Within DFT (r2SCAN), orthorhombic YbNiGa (Pnma) is found to have a L* of 80, an a* value of 0.00, a color parameter b* of 1 and a chroma C* of 1.